Calculated properties

rhombohedral MgY2 (R32)
functional: PBE
volume of the conventional unit cell (hexagonal axes): 538.9 Å³
number of formula units Z: 6